DFT results

Rb2SeCl6 (Fm-3m) was studied in r²SCAN+rVV10, where its formation energy equals -1.41 eV atom⁻¹.

Ta2HfSi2C5 (P3m1) was studied in OFR2, where its formation energy equals -0.10 eV atom⁻¹.